First-principles data

Within DFT-r2SCAN, Co on Ge's site in amorphous GeO2 (mean over sites, Fermi level at the valence band's top, against fcc Co and Ge) (remark: the same calculation in HSE06 failed its lab check; a learned potential made the glass) is found to have a formation energy of the +1 charge state of 3.06 eV, a formation energy of the 0 charge state of 3.25 eV, a formation energy of the -1 charge state of 5.48 eV and a formation energy of the -2 charge state of 9.52 eV.

Pd on the Zr site in glassy ZrO2 (mean over sites, Fermi level at the valence band's top, against fcc Pd and ω-Zr) was studied in DFT-r2SCAN (remark: the same calculation in HSE06 failed its lab check; a learned potential made the glass), where its formation energy of the +1 charge state equals 10.39 eV, its formation energy of the 0 charge state equals 10.71 eV, its formation energy of the -1 charge state equals 11.96 eV, its formation energy of the -2 charge state equals 13.48 eV, its formation energy of the -3 charge state equals 16.46 eV and its formation energy of the -4 charge state equals 19.29 eV.

Within DFT-r2SCAN, In on the Al site in glassy Al2HfO5 (mean over sites, Fermi level at the valence band's top, against tetragonal In and fcc Al) (remark: the same calculation in HSE06 failed its lab check; a learned potential made the glass) is found to have a formation energy of the +1 charge state of 4.21 eV, a formation energy of the 0 charge state of 4.41 eV, a formation energy of the -1 charge state of 8.58 eV and a formation energy of the -2 charge state of 11.76 eV.

Cl on O's site in amorphous ZnSnO3 (mean over sites, Fermi level at the valence band's top, against Cl2 molecules and O2 molecules) was studied in DFT-HSE06 (remark: this method failed its lab check; a learned potential made the glass; only 3 of 6 sites gave a value; the carrier often lies away from the defect), where its formation energy of the 0 charge state equals 2.83 eV.

Within DFT-r2SCAN, Sn on the Zn site in glassy InGaZnO4 (mean over sites, Fermi level at the valence band's top, against grey Sn and hcp Zn) (remark: the same calculation in HSE06 failed its lab check; a learned potential made the glass) is found to have a formation energy of the +2 charge state of -2.43 eV and a formation energy of the 0 charge state of 1.35 eV.

Within CCSD(T) embedded in RPA+, a neutral vacancy on the O sublattice (on the site with bonds of Ga 1.83, Ga 1.94, Ga 1.94 Å) in β-Ga2O3 (net charge 0) (remark: this method missed its lab check) is found to have an E_form vs. ½ O2(g) of 5.38 eV.

Cl on O's site in amorphous Ta2O5 (mean over sites, Fermi level at the valence band's top, against Cl2 molecules and O2 molecules) was studied in DFT-r2SCAN (remark: the same calculation in HSE06 failed its lab check; a learned potential made the glass), where its formation energy of the +1 charge state equals 0.07 eV, its formation energy of the 0 charge state equals 3.75 eV and its formation energy of the -1 charge state equals 7.31 eV.

Within DFT-r2SCAN, interstitial C in glassy La2Si2O7 (mean over sites, Fermi level at the valence band's top, against graphite) (remark: the same calculation in HSE06 failed its lab check; a learned potential made the glass) is found to have a formation energy of the +4 charge state of -4.11 eV, a formation energy of the +3 charge state of -1.59 eV, a formation energy of the +2 charge state of -1.06 eV, a formation energy of the +1 charge state of 1.76 eV, a formation energy of the 0 charge state of 4.40 eV and a formation energy of the -1 charge state of 7.09 eV.

Within DFT-r2SCAN, Sb on the Al site in glassy Al2MgO4 (mean over sites, Fermi level at the valence band's top, against rhombohedral Sb and fcc Al) (remark: the same calculation in HSE06 failed its lab check; a learned potential made the glass) is found to have a formation energy of the +2 charge state of 2.91 eV, a formation energy of the +1 charge state of 4.66 eV, a formation energy of the 0 charge state of 5.74 eV and a formation energy of the -1 charge state of 9.75 eV.

Interstitial Cl in glassy Al3NO3 (mean over sites, Fermi level at the valence band's top, against Cl2 molecules) was studied in DFT-HSE06 (remark: this method failed its lab check in oxides; a learned potential made the glass), where its formation energy of the 0 charge state equals 1.76 eV and its formation energy of the -1 charge state equals 3.01 eV.

Eu on the Ti site in glassy TiO2 (mean over sites, Fermi level at the valence band's top, against distorted bcc Eu and ω-Ti) was studied in DFT-r2SCAN (remark: the same calculation in HSE06 failed its lab check; a learned potential made the glass), where its formation energy of the 0 charge state equals 2.89 eV, its formation energy of the -1 charge state equals 3.32 eV and its formation energy of the -2 charge state equals 5.70 eV.